Calculated properties

Co6FeTi (P4/mmm) was studied in r²SCAN + spin-orbit coupling, where its spin-only magnetisation equals 1.44 T. GaNi9Si2 (P4/mmm) was studied in r²SCAN + spin-orbit coupling, where its spin-only magnetisation equals 0.13 T. YFeIr (Imma) was studied in r²SCAN + spin-orbit coupling, where its spin-only magnetisation equals 0.60 T. Within r²SCAN + spin-orbit coupling, Co3Mn2Ta (Cmmm) is found to have a spin-only magnetisation of 1.53 T. Within r²SCAN + spin-orbit coupling, Co3W (I4/mmm) is found to have a spin-only magnetisation of 0.55 T. Within r²SCAN + spin-orbit coupling, Co6Fe (C2/m) is found to have a spin-only magnetisation of 2.15 T. Within r²SCAN + spin-orbit coupling, Fe5Ni7 (C2/m) is found to have a spin-only magnetisation of 1.68 T. Within r²SCAN + spin-orbit coupling, MnSnTe4 (P2/m) is found to have a spin-only magnetisation of 0.20 T. FeNi9Sn2 (P4/mmm) was studied in r²SCAN + spin-orbit coupling, where its spin-only magnetisation equals 0.49 T. CoMgZn2 (I4/mmm) was studied in r²SCAN + spin-orbit coupling, where its spin-only magnetisation equals 0.23 T. α-Al8Cr5 was studied in r²SCAN + spin-orbit coupling, where its spin-only magnetisation equals 0.11 T. Within r²SCAN + spin-orbit coupling, Al2CrIr2MgTi2 (P-4m2) is found to have a spin-only magnetisation of 0.10 T. Within r²SCAN + spin-orbit coupling, Mn4GeAs3 (Pmm2) is found to have a spin-only magnetisation of 1.18 T. TiMnCoRh (F-43m) was studied in r²SCAN + spin-orbit coupling, where its spin-only magnetisation equals 1.07 T. Within r²SCAN + spin-orbit coupling, C24H24MnN2O8 (P-1) is found to have a spin-only magnetisation of 0.11 T. In3Mn2Zr3 (P-62m) was studied in r²SCAN + spin-orbit coupling, where its spin-only magnetisation equals 0.31 T. HfMn3Rh4 (Im-3m) was studied in r²SCAN + spin-orbit coupling, where its spin-only magnetisation equals 1.33 T. Within r²SCAN + spin-orbit coupling, CoCuScSi2 (I-4m2) is found to have a spin-only magnetisation of 0.23 T. Within r²SCAN + spin-orbit coupling, MnSe8Ti4 (F-43m) is found to have a spin-only magnetisation of 0.28 T. Co7Fe2Sc3 (R-3m) was studied in r²SCAN + spin-orbit coupling, where its spin-only magnetisation equals 1.01 T. CrI6Ir (C2) was studied in r²SCAN + spin-orbit coupling, where its spin-only magnetisation equals 0.13 T. BCoLaRh2 (P4/mmm) was studied in r²SCAN + spin-orbit coupling, where its spin-only magnetisation equals 0.14 T. PPt5V (P4/mmm) was studied in r²SCAN + spin-orbit coupling, where its spin-only magnetisation equals 0.23 T. FePtZr4 (I422) was studied in r²SCAN + spin-orbit coupling, where its spin-only magnetisation equals 0.21 T. Fe4IrRh3 (Pmmm) was studied in r²SCAN + spin-orbit coupling, where its spin-only magnetisation equals 1.92 T. Within r²SCAN + spin-orbit coupling, CuNi3 (P63/mmc) is found to have a spin-only magnetisation of 0.51 T. Within r²SCAN + spin-orbit coupling, Fe8LaV4 (I4/mmm) is found to have a spin-only magnetisation of 0.70 T. Within r²SCAN + spin-orbit coupling, As7Mn6Ni16 (Fm-3m) is found to have a spin-only magnetisation of 0.84 T. Within r²SCAN + spin-orbit coupling, Fe3IrP8 (P2/m) is found to have a spin-only magnetisation of 0.07 T. Within r²SCAN + spin-orbit coupling, Co23Zr6 (Fm-3m) is found to have a spin-only magnetisation of 1.02 T. Within r²SCAN + spin-orbit coupling, CoTaTi2 (P4/mmm) is found to have a spin-only magnetisation of 0.15 T. Fe6Ga6Ti (Immm) was studied in r²SCAN + spin-orbit coupling, where its spin-only magnetisation equals 0.90 T.